First-principles data

monoclinic Ba$_{3}$V$_{4}$O$_{13}$ (C2/c, #15) by r2SCAN meta-GGA => wavenumber shift per unit pressure of the highest-lying mode 5.3 cm-1/GPa, Grüneisen parameter γ$_{i}$ of the highest-wavenumber mode 0.23, bulk modulus 42 GPa
triclinic BaY$_{2}$Si$_{2}$O$_{7}$F$_{2}$ (P$\bar{1}$, #2) by r2SCAN meta-GGA => wavenumber shift per unit pressure of the highest-lying mode 5.8 cm-1/GPa, Grüneisen parameter γ$_{i}$ of the highest-wavenumber mode 0.49, min. Grüneisen γ (modes ≥ 50 cm-1) 0.02, bulk modulus 87 GPa
BaGa2Te2Se2 (Cccm) by r²SCAN+rVV10 => wavenumber shift per unit pressure of the highest-lying mode 4.2 cm-1/GPa, Grüneisen parameter γ$_{i}$ of the highest-wavenumber mode 0.45, min. Grüneisen γ (modes ≥ 50 cm-1) -0.2, bulk modulus 28 GPa
orthorhombic antiperovskite Ca$_{3}$SiO (Pnma, #62) by r2SCAN meta-GGA => wavenumber shift per unit pressure of the highest-lying mode 8.1 cm-1/GPa, Grüneisen parameter γ$_{i}$ of the highest-wavenumber mode 1.19, min. Grüneisen γ (modes ≥ 50 cm-1) -0.6, bulk modulus 64 GPa
monoclinic Te$_{2}$O$_{5}$ (ditellurium pentoxide) (P2$_{1}$, #4) by r2SCAN meta-GGA => wavenumber shift per unit pressure of the highest-lying mode 5.5 cm-1/GPa, Grüneisen parameter γ$_{i}$ of the highest-wavenumber mode 0.28, min. Grüneisen γ (modes ≥ 50 cm-1) 0.0, bulk modulus 42 GPa